First-principles data

| Formula | Space group | Method | Result |
|---|---|---|---|
| Ba$_{6}$Ca$_{7}$ | No. 166 | DFT (r2SCAN) | elastic shear modulus 7.8 GPa; elastic modulus 19.4 GPa; Poisson's ratio ν 0.24; theoretical density 2.53 g cm⁻³; bulk modulus B 12.6 GPa; A^U 0.51 |
| Sr$_{12}$As$_{5}$N$_{2}$ | No. 12 | r²SCAN+rVV10 | elastic shear modulus 16.8 GPa; elastic modulus 43.6 GPa; Poisson's ratio ν 0.30; theoretical density 3.89 g cm⁻³; bulk modulus B 36.6 GPa; A^U 0.73 |
| Fe4CuAl5 | P4/mmm | DFT (r2SCAN) | elastic shear modulus 91.1 GPa; elastic modulus 219 GPa; Poisson's ratio ν 0.20; theoretical density 5.66 g cm⁻³; bulk modulus B 122 GPa; A^U 0.94 |
| Zr$_{4}$CoPd | No. 124 | DFT (r2SCAN) | elastic shear modulus 20.7 GPa; elastic modulus 58.9 GPa; Poisson's ratio ν 0.42; theoretical density 7.64 g cm⁻³; bulk modulus B 125 GPa; A^U 2.4 |
| NiPt$_{3}$Se$_{8}$ | No. 166 | r²SCAN+rVV10 | elastic shear modulus 20.4 GPa; elastic modulus 52.8 GPa; Poisson's ratio ν 0.29; theoretical density 8.08 g cm⁻³; bulk modulus B 29.9 GPa; A^U 6.8 |
| Li$_{2}$PbMg$_{3}$O$_{6}$ | No. 12 | DFT (r2SCAN) | elastic shear modulus 92.1 GPa; elastic modulus 223 GPa; Poisson's ratio ν 0.21; theoretical density 5.44 g cm⁻³; bulk modulus B 129 GPa; A^U 0.27 |
| NdCr$_{2}$B$_{6}$ | No. 71 | DFT (r2SCAN) | elastic shear modulus 187 GPa; elastic modulus 429 GPa; Poisson's ratio ν 0.15; theoretical density 6.07 g cm⁻³; bulk modulus B 201 GPa; A^U 0.18 |
| SrCa$_{2}$ZnO$_{4}$ | No. 63 | DFT (r2SCAN) | elastic shear modulus 59.2 GPa; elastic modulus 150 GPa; Poisson's ratio ν 0.27; theoretical density 4.38 g cm⁻³; bulk modulus B 107 GPa; A^U 0.48 |
| Ca$_{2}$BiPtO$_{6}$ | No. 14 | DFT (r2SCAN) | elastic shear modulus 55.8 GPa; elastic modulus 148 GPa; Poisson's ratio ν 0.33; theoretical density 7.39 g cm⁻³; bulk modulus B 140 GPa; A^U 0.52 |
| Ba$_{2}$Sr$_{6}$MnTi$_{7}$O$_{24}$ | No. 35 | r²SCAN+U | elastic shear modulus 113 GPa; elastic modulus 276 GPa |
| Ti$_{2}$IrGa | No. 65 | DFT (r2SCAN) | elastic shear modulus 81.4 GPa; elastic modulus 212 GPa; Poisson's ratio ν 0.30; theoretical density 9.82 g cm⁻³; bulk modulus B 180 GPa; A^U 0.43 |